1. TcNb4Ta4 [#139]: r²SCAN L* value 78, CIE 1976 a* coordinate 1, b* value -3, C*_ab 3
2. NiPt [#166], +1% (11-20) biaxial strain: HSE06 softest optical mode frequency at q = 0 (negative if unstable) 128.9 1/cm
3. Ag2SiS3 [#9]: r²SCAN (remark: signs depend on the cell's orientation) e11 component of the piezoelectric stress tensor -0.32 C/m2, e12 component of the piezoelectric stress tensor 0.27 C/m2, e13 component of the piezoelectric stress tensor 0.17 C/m2, e15 component of the piezoelectric stress tensor -0.14 C/m2, e24 component of the piezoelectric stress tensor -0.27 C/m2, e26 component of the piezoelectric stress tensor 0.33 C/m2
4. HfMnCuS4 [#74]: r²SCAN root-mean-square displacement of copper atoms along a at 298 K 0.108 angstrom, rms displacement of Cu along the b axis at 298 K 0.106 angstrom, square root of the c-axis mean-square displacement (MSD) of Cu at 298 K 0.106 angstrom, root-mean-square displacement of manganese atoms along a at 298 K 0.086 angstrom, rms displacement of Mn along the b axis at 298 K 0.088 angstrom, square root of the c-axis mean-square displacement (MSD) of Mn at 298 K 0.111 angstrom
5. Pb2ReF8 [P-1]: r2SCAN+rVV10 hole effective mass at 11° from [011] 11 mₑ, hole effective mass at 10° from [1−11] 14 mₑ, hole effective mass at 11° from [110] 24 mₑ
6. Au2MgSiTe4 [#121]: r²SCAN formation energy -0.26 eV per atom
7. Ga3Al2P3Se3 [#6]: r²SCAN average volume per atom 22.4 Å³ per atom
8. Ni12B5As [#71]: r²SCAN spectral extent of optical hyperbolicity 0.00 eV, mean imaginary part of the interband dielectric function from 800 to 2500 nm 53
9. Pd3As2 [#72]: r²SCAN absorption cross section per unit volume of a small sphere in water from 400 to 700 nm 16 μm²/μm³, absorption cross section per unit volume of a small sphere in water from 700 to 1350 nm 4.5 μm²/μm³
10. NaCaSb [P-62m]: r2SCAN+rVV10 shifted to the HSE06 gap calculated absorption edge offset above E_g 0.56 eV, E_onset (direct absorption, α = 10/μm) 2.47 eV, coefficient of direct absorption for 589 nm light 2.4 per μm, ideal PCE at 0.5 μm absorber thickness (direct transitions only) 19.9 %
11. Cu2NiSnO4 [P2/m]: revPBE0 average volume per atom 12.4 Å³ per atom
12. Sc2PSe [#59], -0.75% (001) biaxial strain: PBEsol electronic DOS in a window of about ±0.2 eV centered on the Fermi energy 0.317 states/eV per atom, energy difference ΔE with respect to the unstrained lattice 1.332 meV per atom, mean in-plane stress (negative in compression) -1.549 GPa
13. La2CuAlS5 [Cmc21]: r²SCAN highest linear electro-optical (Pockels) coefficient 1.78 pm/V, (n³r)_max 34.6 pm/V, maximum electro-optic figure of merit n³r/ε (ε along the field) 1.59 pm/V
14. C28H32CdO9 [C2]: r2SCAN+SOC r2SCAN band gap with spin-orbit coupling 3.05 eV
15. Ca2MgSi2O7 [P-421m]: optB86b-vdW unit cell dimension a 7.835 angstrom, lattice constant c 4.994 angstrom; vs measured: a = 7.835, c = 5.009 Å (akermanite)
16. Pb2Zn5S4Se3 [R3m]: PET-MAD-S 1.6 (machine-learned potential) (remark: without LO-TO splitting) highest phonon wavenumber at q = 0 (without LO–TO splitting) 325 1/cm